DFT results

Our DFT code (r2SCAN) predicts that Ga$_2$In$_2$AsSb$_3$ grown cation-first on InAs that is strained by +0.25% (remark: positive if it keeps its carrier in the second material) has a valence band offset of -0.518 eV and a conduction band offset (CBO) of 0.366 eV.

VASP (PBE) gives InAs grown cation-first on Al$_3$GaSb$_4$ that is strained by −1% (remark: positive if it keeps its carrier in the second material) a valence band offset of 0.291 eV and a conduction band offset (CBO) of -0.945 eV.

VASP (LAK) gives GaIn3As2Sb2 on InAs at +0.8% strain, cation first (remark: positive if it keeps its carrier in the second material) a valence band offset of -0.401 eV and a conduction band offset (CBO) of 0.0918 eV.

Our DFT code (r2SCAN) gives Al3InP2As2 on SiGe6Sn at −0.8% strain, cation first (remark: positive if it keeps its carrier in the second material) a valence band offset of 1.33 eV.